Calculated properties

According to r2SCAN meta-GGA, Y₂SiSe (R3̄m, rhombohedral) has an energy above the convex hull of 28 meV per atom, an E_coh of 5.37 eV/atom, a DOS at EF of 0.15 per eV per atom, a band value of the electronic specific heat coefficient of 1.36 mJ/(mol K²) and a ρ_calc of 4.75 g/cm³.
At the PET-OMAD-S (machine-learned potential) level, LiZnPtSn (F4̄3m, cubic) shows a lowest optical phonon frequency at Γ (imaginary shown as negative) of 123.5 1/cm, a mean linear expansion coefficient α at room temperature of 16.46 ppm/°C, an average Grüneisen parameter at room temperature of 2.111, a Cp at room temperature of 95.84 J/(mol K) and an entropy at 298.15 K of 145.88 J/(mol K).
At the r2SCAN meta-GGA level, CaLaGaGe (Amm2) shows an energy above the convex hull of 52 meV per atom, an E_coh of 3.97 eV/atom, a DOS at EF of 0.38 per eV per atom, a band value of the electronic specific heat coefficient of 3.56 mJ/(mol K²) and a ρ_calc of 5.03 g/cm³.
At the r2SCAN meta-GGA level, Nd2Tl (P63/mmc) shows an energy above the convex hull of 9 meV per atom, a DOS at EF of 0.82 per eV per atom, a band value of the electronic specific heat coefficient of 5.82 mJ/(mol K²), a ρ_calc of 8.79 g/cm³, a total magnetization excluding 4f moments of 1.04 μB per formula unit and a ΔHf (incl. SOC) of -0.423 eV/atom.
At the r2SCAN meta-GGA level, BaCa₂Zn₂Ga₂ (R3̄m, rhombohedral) shows an energy above the convex hull of 21 meV per atom, an E_coh of 2.53 eV/atom, a DOS at EF of 0.43 per eV per atom, a band value of the electronic specific heat coefficient of 7.07 mJ/(mol K²) and a ρ_calc of 4.31 g/cm³.
According to PBEsol+DMFT, RuIrO₄ (Cmmm, orthorhombic) has a Sommerfeld coefficient γ of 11.112 mJ/(mol K²).
According to r2SCAN meta-GGA, HfPd14Zn (P4/mmm) has an energy above the convex hull of 26 meV per atom, an E_coh of 4.40 eV/atom, a DOS at EF of 0.88 per eV per atom, a band value of the electronic specific heat coefficient of 33.3 mJ/(mol K²), a ρ_calc of 11.93 g/cm³ and a ΔHf (incl. SOC) of -0.320 eV/atom.
According to PBEsol+DMFT, Rh₂Ni₃ (Immm, orthorhombic) (-0.5% biaxial strain parallel to (100)) has a Sommerfeld coefficient γ of 36.050 mJ/(mol K²).
At the r2SCAN meta-GGA level, Hf10RuSb5 (I422) shows an energy above the convex hull of 23 meV per atom, an E_coh of 5.73 eV/atom, a DOS at EF of 0.49 per eV per atom, a band value of the electronic specific heat coefficient of 18.4 mJ/(mol K²), a ρ_calc of 12.32 g/cm³ and a ΔHf (incl. SOC) of -0.564 eV/atom.
At the r2SCAN meta-GGA level, La₆RuRhIn₂ (R3̄, rhombohedral) shows an energy above the convex hull of 58 meV per atom, an E_coh of 4.53 eV/atom, a DOS at EF of 0.53 per eV per atom, a band value of the electronic specific heat coefficient of 12.5 mJ/(mol K²) and a ρ_calc of 6.45 g/cm³.
At the r2SCAN meta-GGA level, NaMnZrS₃ (Cmcm, orthorhombic) shows an energy above the convex hull of 76 meV per atom, an E_coh of 4.61 eV/atom, a DOS at EF of 0.24 per eV per atom, a band value of the electronic specific heat coefficient of 3.36 mJ/(mol K²) and a ρ_calc of 3.59 g/cm³.
According to PET-OMAD-S (machine-learned potential), Ca2PCl (R-3m) has an entropy at 298.15 K of 130.56 J/(mol K).